Computed values

* Rb₃WI₂F₆ [C2/m, monoclinic]: r²SCAN+U dNN(W–F) 1.89 Å, dNN(Rb–F) 3.06 Å, dNN(Rb–I) 3.44 Å
* AgMg₂Nb₂O₈ [P1̄, triclinic]: DFT-r2SCAN dNN(Nb–O) 1.80 Å, dNN(Mg–O) 1.99 Å, dNN(Ag–O) 2.10 Å
* YV₂Al₄ [I4/mmm, tetragonal]: DFT-r2SCAN NN Al–Al separation 2.64 Å, NN V–V separation 2.64 Å, dNN(Y–Al) 2.90 Å
* Ca₂RhAgN [P4/mmm, tetragonal]: DFT-r2SCAN dNN(Rh–N) 1.90 Å, dNN(Ca–N) 2.51 Å, dNN(Ca–Ag) 3.15 Å
* Tb₂Cu(SO₄)₂(TeO₃)₂ [P1̄, triclinic]: DFT-r2SCAN dNN(S–O) 1.46 Å, dNN(Te–O) 1.89 Å, dNN(Cu–O) 1.94 Å, dNN(Tb–O) 2.29 Å
* MoRu₇ [P6̄m2, hexagonal]: DFT-r2SCAN NN Ru–Ru separation 2.64 Å, dNN(Mo–Ru) 2.67 Å
* U2Mn3Si5 [P4/mnc]: DFT-r2SCAN dNN(Mn–Si) 2.40 Å, dNN(U–Si) 2.88 Å
* alpha-thulium pyrosilicate: DFT-r2SCAN dNN(Si–O) 1.60 Å, dNN(Tm–O) 2.16 Å
* PaHTeS [R3m, rhombohedral]: r²SCAN+rVV10 dNN(Pa–H) 2.26 Å, dNN(Pa–S) 2.73 Å, dNN(H–Te) 2.99 Å
* Nb₂MoAu [P4/mmm, tetragonal]: DFT-r2SCAN dNN(Nb–Mo) 2.76 Å, dNN(Nb–Au) 2.88 Å
* Mo₂CrRh₉ [P4/mmm, tetragonal]: DFT-r2SCAN dNN(Mo–Rh) 2.64 Å, NN Rh–Rh separation 2.69 Å, dNN(Cr–Rh) 2.70 Å
* NiIrCuSn [F4̄3m, cubic]: DFT-r2SCAN dNN(Ir–Cu) 2.64 Å, dNN(Ni–Cu) 2.64 Å, dNN(Ni–Sn) 2.64 Å